Computed values

Within r²SCAN, SrY2Sn2 (P4/mbm, No. 127) is found to have a calculated density of 5.44 g/cm3.

Within r2SCAN+U, LiNiMnO4 (Imma, No. 74) is found to have a calculated density of 4.57 g/cm3 and a signed distance to the hull of all other phases (positive above) of 10 meV per atom.

Sr2Al2SiO7 (P2_1, No. 4) was studied in r²SCAN, where its effective mass of electrons equals 0.45 m₀.

Within r2SCAN+rVV10, PdS2O5 (Cmcm) is found to have an effective mass of electrons of 2.00 m₀.

The gallium 2p3/2 core state in chalcopyrite AgGaS2 was studied in HSE, where its electron binding energy with the valence band edge E_v taken as zero equals 1113.78 eV.

Within HISS, Mo4SnPN2 (P-6m2, No. 187) is found to have a calculated VBM–CBM gap of 0.00 eV.

CaLa2Ga2 (P4/mbm, No. 127) was studied in r²SCAN, where its bulk modulus B equals 46 GPa.

CsV(SO4)2 (P-3) was studied in r2SCAN+U, where its Cs 5p electron count per atom (filled states) equals 6.0, its barycentre of the filled part of the Cs 5p band referenced to the valence band edge E_v equals -6.75 eV, its V 3d electron count per atom (filled states) equals 3.0, its barycentre of the filled part of the V 3d band referenced to the valence band edge E_v equals -2.22 eV, its S 3p electron count per atom (filled states) equals 1.2 and its barycentre of the filled part of the S 3p band referenced to the valence band edge E_v equals -7.49 eV.

Within r2SCAN+rVV10, non-crystalline hafnium aluminum oxynitride (Al/(Hf+Al) = 0.46, N/(N+O) = 0.5) (remark: a learned potential made the glass) is found to have a c_v (harmonic, 100 K) of 0.124 J/g·K, a c_v (harmonic, 150 K) of 0.190 J/g·K, a c_v (harmonic, 200 K) of 0.247 J/g·K, a c_v (harmonic, 250 K) of 0.292 J/g·K, a c_v (harmonic, 300 K) of 0.327 J/g·K and a c_v (harmonic, 400 K) of 0.373 J/g·K.

Within DSH, C6H3Cl3 (C2/c) (-2.4% biaxial strain in the (001) plane, other dimensions held) is found to have a calculated VBM–CBM gap of 6.48 eV.

non-crystalline Zr0.31Hf0.28Ta0.23Ti0.18O2.12 was studied in r2SCAN+rVV10 (remark: a learned potential made the glass), where its average Born effective charge of Hf equals 5.21 e, its average Born effective charge of O equals -2.53 e, its average Born effective charge of Ta equals 5.97 e, its average Born effective charge of Ti equals 4.91 e and its average Born effective charge of Zr equals 5.28 e.

Within r2SCAN+rVV10 shifted to the HSE06 gap, Cs2Zn(CO3)2 (R-3m, No. 166) is found to have an ordinary refractive index at 589 nm of 1.76 and a n_c(589 nm) of 1.60.

the (001) Ni14CuZn5N4 surface (P4/m, No. 83) was studied in the study of adsorption in HSE06 (starting from r2SCAN's structures), where its E_ads(N) from HSE06 equals -1.13 eV, its E_ads(O) from HSE06 equals -0.55 eV and its E_ads(N) − E_ads(O) (HSE06) equals -0.58 eV.

Fm-3m SrS(100) on Pbam PbZrO3(001) was studied in r2SCAN+rVV10, where its work of separation W_sep equals 1.74 J/m2, its shortest interfacial contact distance equals 2.61 Å and its interface dipole Δ equals 0.269 eV.

Within r²SCAN, chalcopyrite BeGeN2 (remark: signs depend on the cell's orientation) is found to have a SHG coefficient d14 of 3.97 pm/V.

Sc5Sb4Te (I4/m) was studied in r2SCAN+rVV10, where its N_3d(E_F) of Sc in states/(eV·Sc atom) equals 0.42, its N_5s(E_F) of Sb in states/(eV·Sb atom) equals 0.002, its N_5p(E_F) of Sb in states/(eV·Sb atom) equals 0.064, its N_5s(E_F) of Te in states/(eV·Te atom) equals 0.002 and its N_5p(E_F) of Te in states/(eV·Te atom) equals 0.044.

Within r²SCAN, BiGeSbO6 (P-31c, No. 163) is found to have a low-frequency dielectric constant of 24.5.

KInF2Cl2 (P4/mmm, No. 123) was studied in GGA-PBEsol, where its elastic tensor component C13 equals 15.47 GPa, its elastic tensor component C33 equals 76.10 GPa, its elastic tensor component C44 equals 2.88 GPa, its median optical transition energy equals 9.533 eV and its Hill-averaged Poisson ratio equals 0.357.

HfTi4Se10 (P-3m1) was studied in r2SCAN+rVV10, where its real part of the relative permittivity at 633 nm equals 1.6 and its imaginary part of the dielectric function at 633 nm equals 15.

Substitutional Mg on the Na site (Mg_Na) in NaPbB5O9 (P2_1/c, No. 14) was studied in r2SCAN with HSE06 band edges (remark: further charges may be stable), where its N_unpaired (q = +1) equals 0.00 and its N_unpaired (q = 0) equals 1.

Al2SnTe (I-42d, No. 122) (at 300 K) was studied in r2SCAN+rVV10, where its 100 × F_cubic/F_harmonic at classical thermal displacements equals 18, its percent of heat-carrying phonon scattering due to four-phonon processes equals 14 and its coherence contribution to lattice thermal conductivity in percent equals 1.

LaRhSi (P4/nmm) was studied in r²SCAN, where its electric field gradient (EFG) V_zz at silicon nuclei equals 0.05 ×10²¹ V/m² and its EFG asymmetry parameter η at the Si site equals 0.00.

Within r2SCAN with HSE06 band edges, interstitial H (H_i) in tilasite (CaMg(AsO4)F) is found to have a (+1/-1) CTL above the VBM of 4.48 eV and a (+1/-1) CTL below the CBM of 1.84 eV.

A neutral missing Ge atom (v_Ge) in FeGe2 (P4_2/mnm, No. 136) (24-atom cell, Ge-rich) was studied in GGA-PBEsol, where its formation energy equals 2.99 eV.